Computed values

Co6PdPtNi (Cm, no. 8)
functional: vdW-DF2
remark: doubtful: it includes the strain energy of another functional's geometry
Co6Pt2Ni–Co6Pd2Ni mixing energy (C2/m endmembers as reference): -0.791 meV atom⁻¹